{"compound": "LaCoRh₂B", "space_group": "P4/mmm", "method": "r2SCAN meta-GGA", "Vzz(B) [×10²¹ V/m²]": -0.07, "B quadrupolar asymmetry parameter ηQ": 0.00, "B quadrupolar coupling magnitude [MHz]": 0.064, "frequency of the uppermost B NQR line [MHz]": 0.032}
{"compound": "amorphous (ZnO)₀.₆(SnO₂)₀.₄", "method": "r²SCAN+rVV10", "remark": "a learned potential made the glass; this method failed its lab check; its conductivities tend to be low", "600 K thermal conductivity by the Allen-Feldman (AF) method [W/(m·K)]": 0.934}
{"compound": "C13H16Ru", "space_group": "P-1", "system": "at 8 GPa", "method": "HSE06+D3(BJ)", "lowest optical phonon frequency at Γ (imaginary shown as negative) [cm-1]": 72.25}
{"compound": "KZn₄P₃", "space_group": "R-3m", "method": "r²SCAN with spin–orbit coupling", "remark": "The undoped crystal's own electrons and holes change the coefficient by 10 μV/K or more up to 10¹⁸ per cm³ at 600 K and up to 10¹⁹ at 900 K, and the second set's often at heavier doping and lower temperature too. Those values, of which some even have their sign reversed, hang on the gap, and on giving electrons and holes the same relaxation time. r2SCAN usually makes a gap too narrow. HSE06 gives these bands a gap of 1.17 eV", "ni(600 K) [cm⁻³]": 1.2e+17, "ni(900 K) [cm⁻³]": 2.2e+18}
{"compound": "Pmc21 AlGaN2(100) [wurtzite (11-20)] on P-43m Cu3VS4(110), fit 2", "method": "r²SCAN+rVV10", "work of separation [J/m^2]": 1.02, "minimum atom–atom distance between film and substrate [angstrom]": 1.90, "interface dipole potential [eV]": 0.361}
{"compound": "Y6MoO12", "space_group": "R-3", "system": "at 600 K", "method": "r2SCAN meta-GGA", "median heat-carrier MFP [nm]": 14, "κ-weighted median phonon speed [km s⁻¹]": 3.4, "median τ of heat-carrying phonons [ps]": 3.2}
{"compound": "Li₂S(11-26) slab", "space_group": "P6₃/mmc", "method": "r²SCAN+rVV10", "surface ionization energy [eV]": 4.58}
{"compound": "YMg₃Zn₈", "space_group": "P3m1", "method": "r2SCAN meta-GGA", "imaginary part of the interband dielectric function at 0.5 eV": 112, "imaginary part of the interband dielectric function at 0.75 eV": 76, "imaginary part of the interband dielectric function at 1 eV": 65, "imaginary part of the interband dielectric function at 1.25 eV": 49, "imaginary part of the interband dielectric function at 1.5 eV": 42, "imaginary part of the interband dielectric function at 2 eV": 30}
{"compound": "Y₂Ni₄GeP₃", "space_group": "P4mm", "method": "r2SCAN meta-GGA", "V/N [A^3/atom]": 14.4}
{"compound": "PtSi (100)/SrTiO₃ (110) interface, coincidence cell 2", "method": "r²SCAN+rVV10 with HSE06 band edges", "remark": "this method failed a lab check: a barrier's change between two metals on one substrate", "electron injection barrier [eV]": 0.149, "hole injection barrier [eV]": 3.19}
{"compound": "Mo₂V₂S₇Se", "space_group": "P3m1", "system": "Sc incorporated on the Mo sublattice (site 1 of 2), 1/6 substitution", "method": "MACE-MPA-0 (machine-learned potential)", "remark": "doubtful: it includes the strain energy of another functional's geometry", "energy of substitution [eV]": -0.35}
{"compound": "CePmO₂Te", "space_group": "I4mm", "method": "r²SCAN shifted to the HSE06 gap", "long-wavelength refractive index": 2.31, "electronic part of the relative permittivity (εel)": 5.33, "real part of the complex refractive index at 589 nm": 2.41, "optical birefringence (λ → ∞)": 0.121, "birefringence at a wavelength of 589 nm": 0.137, "optical absorption edge at 1 μm⁻¹ (direct transitions only) [eV]": 2.81}